We ran DFT (r2SCAN) on Ag$_{2}$MgF$_{8}$ (P2$_{1}$/c) and found that its stiffness coefficient c$_{44}$ is 18.5 GPa, its stiffness coefficient c$_{55}$ is 41.0 GPa, its stiffness coefficient c$_{66}$ is 6.4 GPa, its stiffness coefficient c$_{15}$ is -0.8 GPa, its stiffness coefficient c$_{25}$ is -1.0 GPa and its stiffness coefficient c$_{35}$ is 15.1 GPa.
We ran r2SCAN+U and HSE06 on MgMnO(PO$_{4}$) (Cc) and found that its stiffness coefficient c$_{44}$ is 58.0 GPa, its stiffness coefficient c$_{55}$ is 64.9 GPa, its stiffness coefficient c$_{66}$ is 63.5 GPa, its stiffness coefficient c$_{15}$ is 18.3 GPa, its stiffness coefficient c$_{25}$ is 32.5 GPa and its stiffness coefficient c$_{35}$ is -17.2 GPa.
When MgAlCrS4 (Imma) is calculated with DFT (r2SCAN), the stiffness coefficient c$_{44}$ is 53.5 GPa, the stiffness coefficient c$_{55}$ is 55.6 GPa and the stiffness coefficient c$_{66}$ is 22.3 GPa.
We ran DFT (r2SCAN) on Ba$_{2}$Pt$_{6}$GeSi (C2/m) and found that its stiffness coefficient c$_{44}$ is 44.8 GPa, its stiffness coefficient c$_{55}$ is 25.6 GPa, its stiffness coefficient c$_{66}$ is 42.7 GPa, its stiffness coefficient c$_{15}$ is 3.9 GPa, its stiffness coefficient c$_{25}$ is -8.8 GPa and its stiffness coefficient c$_{35}$ is 7.1 GPa.
We ran DFT (r2SCAN) on LaCu3S3 (R-3) and found that its stiffness coefficient c$_{15}$ is -9.3 GPa.
We ran r2SCAN+rVV10 on C$_{3}$H$_{7}$N$_{3}$O$_{5}$ (C2/c) and found that its stiffness coefficient c$_{11}$ is 21.7 GPa, its stiffness coefficient c$_{12}$ is 7.4 GPa, its stiffness coefficient c$_{13}$ is 14.4 GPa, its stiffness coefficient c$_{22}$ is 123 GPa, its stiffness coefficient c$_{23}$ is 13.3 GPa and its stiffness coefficient c$_{33}$ is 79.3 GPa.
When Ag$_{5}$In$_{4}$ (P-1) is calculated with DFT (r2SCAN), the stiffness coefficient c$_{44}$ is 17.6 GPa, the stiffness coefficient c$_{55}$ is 5.5 GPa, the stiffness coefficient c$_{66}$ is 19.7 GPa, the stiffness coefficient c$_{14}$ is 1.7 GPa, the stiffness coefficient c$_{15}$ is -5.3 GPa and the stiffness coefficient c$_{16}$ is -3.2 GPa.
We ran DFT (r2SCAN) on Sc$_{3}$IrGaAl$_{2}$Ge$_{2}$ (Amm2) and found that its stiffness coefficient c$_{11}$ is 226 GPa, its stiffness coefficient c$_{12}$ is 71.6 GPa, its stiffness coefficient c$_{13}$ is 74.3 GPa, its stiffness coefficient c$_{22}$ is 203 GPa, its stiffness coefficient c$_{23}$ is 56.8 GPa and its stiffness coefficient c$_{33}$ is 202 GPa.
We ran r2SCAN+rVV10 on K2LaP2S7 (P21/c) and found that its stiffness coefficient c$_{11}$ is 32.4 GPa, its stiffness coefficient c$_{12}$ is 15.3 GPa, its stiffness coefficient c$_{13}$ is 23.8 GPa, its stiffness coefficient c$_{22}$ is 40.2 GPa, its stiffness coefficient c$_{23}$ is 14.4 GPa and its stiffness coefficient c$_{33}$ is 43.9 GPa.
We ran DFT (r2SCAN) on Sc4MgCo3 (P4/mmm) and found that its stiffness coefficient c$_{11}$ is 168 GPa, its stiffness coefficient c$_{12}$ is 34.1 GPa, its stiffness coefficient c$_{13}$ is 44.3 GPa, its stiffness coefficient c$_{33}$ is 112 GPa, its stiffness coefficient c$_{44}$ is 57.1 GPa and its stiffness coefficient c$_{66}$ is 47.1 GPa.
We ran DFT (r2SCAN) on LaAgZn$_{2}$Al (Imm2) and found that its stiffness coefficient c$_{11}$ is 131 GPa, its stiffness coefficient c$_{12}$ is 31.5 GPa, its stiffness coefficient c$_{13}$ is 63.7 GPa, its stiffness coefficient c$_{22}$ is 136 GPa, its stiffness coefficient c$_{23}$ is 67.8 GPa and its stiffness coefficient c$_{33}$ is 98.6 GPa.
We ran DFT (r2SCAN) on ZnAl4O7 (C2/c) and found that its stiffness coefficient c$_{11}$ is 213 GPa, its stiffness coefficient c$_{12}$ is 79.5 GPa, its stiffness coefficient c$_{13}$ is 120 GPa, its stiffness coefficient c$_{22}$ is 210 GPa, its stiffness coefficient c$_{23}$ is 150 GPa and its stiffness coefficient c$_{33}$ is 234 GPa.
When Y$_{2}$Al$_{2}$Ge (Cmcm) is calculated with DFT (r2SCAN), the stiffness coefficient c$_{11}$ is 138 GPa, the stiffness coefficient c$_{12}$ is 36.8 GPa, the stiffness coefficient c$_{13}$ is 55.4 GPa, the stiffness coefficient c$_{22}$ is 179 GPa, the stiffness coefficient c$_{23}$ is 42.6 GPa and the stiffness coefficient c$_{33}$ is 136 GPa.
When ferroelectric sodium nitrite is calculated with DFT (r2SCAN), the stiffness coefficient c$_{11}$ is 37.2 GPa, the stiffness coefficient c$_{12}$ is 24.4 GPa, the stiffness coefficient c$_{13}$ is 11.7 GPa, the stiffness coefficient c$_{22}$ is 79.2 GPa, the stiffness coefficient c$_{23}$ is 15.0 GPa and the stiffness coefficient c$_{33}$ is 71.4 GPa.
When CuIn$_{2}$AsSe$_{2}$ (I-4m2) is calculated with r2SCAN+rVV10, the stiffness coefficient c$_{11}$ is 104 GPa, the stiffness coefficient c$_{12}$ is 32.4 GPa, the stiffness coefficient c$_{13}$ is 52.5 GPa, the stiffness coefficient c$_{33}$ is 80.2 GPa, the stiffness coefficient c$_{44}$ is 33.2 GPa and the stiffness coefficient c$_{66}$ is 14.9 GPa.
We ran DFT (r2SCAN) on Ti3Ru2Ir (P4/mmm) and found that its stiffness coefficient c$_{11}$ is 326 GPa, its stiffness coefficient c$_{12}$ is 212 GPa, its stiffness coefficient c$_{13}$ is 153 GPa, its stiffness coefficient c$_{33}$ is 417 GPa, its stiffness coefficient c$_{44}$ is 95.7 GPa and its stiffness coefficient c$_{66}$ is 98.0 GPa.